Calculated properties

Calculations on tetragonal In₂PSb (space group P-4m2) (at p = 1.5 GPa) with r2SCAN meta-GGA yield a mean Fermi velocity of 10.36 10⁵ m/s.
With DFT (PBEsol), we obtain for rhombohedral CdAg intermetallic (space group R-3m) (remark: doubtful) a mean Fermi velocity of 12.90 10⁵ m/s.
Calculations on monoclinic Si₂GeGa (space group Cm) with DFT-LDA (remark: doubtful) yield a mean Fermi velocity of 8.545 10⁵ m/s.
Calculations on tetragonal MgSc₂Zn intermetallic (space group P4/mmm) with HSE06 hybrid DFT (remark: doubtful) yield a mean Fermi velocity of 2.971 10⁵ m/s.
With HSE06 hybrid DFT, we obtain for orthorhombic Ag₃Sn intermetallic (space group Pmm2) (remark: doubtful) a mean Fermi velocity of 10.38 10⁵ m/s.
With r2SCAN meta-GGA, we obtain for orthorhombic CaZn intermetallic (space group Cmcm) (remark: doubtful) a mean Fermi velocity of 4.944 10⁵ m/s.
With r2SCAN meta-GGA, we obtain for tetragonal VAu intermetallic (space group P4/mmm) (uniaxially strained by +3% along [001], zero transverse strain) a mean Fermi velocity of 3.498 10⁵ m/s, an energy relative to the unstrained cell of 9.633 meV/atom and a uniaxial stress, positive in tension of 6.806 GPa.
With WC, we obtain for tetragonal TiPtNiZn intermetallic (space group I-4m2) a mean Fermi velocity of 1.649 10⁵ m/s.